Computed values

r2SCAN predicts that Y3Rh9Ga3Si2 [P-62m] has an average imaginary part of the interband relative permittivity (800–2500 nm) of 38.
r2SCAN predicts that TiMo2CoP4 [P-3m1] has an average imaginary part of the interband relative permittivity (800–2500 nm) of 25.
r2SCAN predicts that Ca$_{3}$Au$_{2}$Sn$_{3}$ [Cmcm, #63] has an average imaginary part of the interband relative permittivity (800–2500 nm) of 18.
r2SCAN predicts that Ca$_{4}$TlPbN$_{2}$ [Amm2, #38] has an average imaginary part of the interband relative permittivity (800–2500 nm) of 7.5.
r2SCAN predicts that Hf$_{6}$InN [R$\bar{3}$, #148] has an average imaginary part of the interband relative permittivity (800–2500 nm) of 35.
r2SCAN gives La$_{2}$Ni$_{4}$GaSb$_{3}$ [P$\bar{4}$m2, #115] an average imaginary part of the interband relative permittivity (800–2500 nm) of 23.
r2SCAN predicts that Y$_{2}$NiRh$_{2}$ [Immm, #71] has an average imaginary part of the interband relative permittivity (800–2500 nm) of 35.
r2SCAN gives LaNb$_{2}$Ru$_{2}$ [I4/mmm, #139] an average imaginary part of the interband relative permittivity (800–2500 nm) of 29.
r2SCAN predicts that Mg2IrAl3 [P63/mmc] has an average imaginary part of the interband relative permittivity (800–2500 nm) of 31.
r2SCAN gives Ti$_{3}$Pd$_{4}$Sn$_{2}$ [P$\bar{3}$m1, #164] an average imaginary part of the interband relative permittivity (800–2500 nm) of 32.
r2SCAN gives La$_{3}$Rh$_{4}$P$_{4}$ [Immm, #71] an average imaginary part of the interband relative permittivity (800–2500 nm) of 22.
r2SCAN gives Sc$_{4}$GeSe$_{3}$ [I4/mmm, #139] an average imaginary part of the interband relative permittivity (800–2500 nm) of 6.7.
r2SCAN predicts that Sc$_{6}$GaSb$_{2}$ [P$\bar{6}$2m, #189] has an average imaginary part of the interband relative permittivity (800–2500 nm) of 19.
r2SCAN predicts that CeRhAsN [P4/nmm, #129] has an average imaginary part of the interband relative permittivity (800–2500 nm) of 16.
r2SCAN predicts that HfTi$_{2}$Rh$_{5}$ [Pbam, #55] has an average imaginary part of the interband relative permittivity (800–2500 nm) of 44.
r2SCAN gives Pt$_{3}$Cu$_{2}$Au [P$\bar{3}$m1, #164] an average imaginary part of the interband relative permittivity (800–2500 nm) of 37.
r2SCAN predicts that Pd$_{2}$ZrAl [P6$_{3}$/mmc, #194] has an average imaginary part of the interband relative permittivity (800–2500 nm) of 20.
r2SCAN gives Sr$_{2}$ZnSbO$_{6}$ [I4/m, #87] an average imaginary part of the interband relative permittivity (800–2500 nm) of 4.0.
r2SCAN gives Sr$_{2}$Cu$_{3}$AgAs$_{4}$ [P$\bar{4}$m2, #115] an average imaginary part of the interband relative permittivity (800–2500 nm) of 18.
r2SCAN gives La$_{2}$Rh$_{3}$PdSb$_{4}$ [P$\bar{4}$m2, #115] an average imaginary part of the interband relative permittivity (800–2500 nm) of 26.
r2SCAN gives PtAu$_{4}$Zn$_{5}$ [P4/mmm, #123] an average imaginary part of the interband relative permittivity (800–2500 nm) of 23.
r2SCAN predicts that Ti$_{4}$RhIr$_{3}$ [I4/mmm, #139] has an average imaginary part of the interband relative permittivity (800–2500 nm) of 17.
r2SCAN predicts that HfNb$_{2}$Si$_{2}$ [P4/mbm, #127] has an average imaginary part of the interband relative permittivity (800–2500 nm) of 38.
r2SCAN predicts that Y$_{4}$Ru$_{3}$Rh [P4/mmm, #123] has an average imaginary part of the interband relative permittivity (800–2500 nm) of 15.
r2SCAN predicts that Ba$_{2}$PdZn$_{4}$Si$_{3}$ [P$\bar{4}$m2, #115] has an average imaginary part of the interband relative permittivity (800–2500 nm) of 20.
r2SCAN gives Ag$_{2}$AuGa [Pnma, #62] an average imaginary part of the interband relative permittivity (800–2500 nm) of 52.
r2SCAN predicts that YTaRu$_{2}$ [P4/mmm, #123] has an average imaginary part of the interband relative permittivity (800–2500 nm) of 31.
r2SCAN predicts that ThOs2Ge2 [I4/mmm] has an average imaginary part of the interband relative permittivity (800–2500 nm) of 18.
r2SCAN predicts that Pd$_{5}$Ag$_{2}$Zn [I4/mmm, #139] has an average imaginary part of the interband relative permittivity (800–2500 nm) of 41.
r2SCAN predicts that TiPdSi [P21/m] has an average imaginary part of the interband relative permittivity (800–2500 nm) of 31.
r2SCAN gives Mg$_{3}$ZrRh$_{2}$ [Amm2, #38] an average imaginary part of the interband relative permittivity (800–2500 nm) of 44.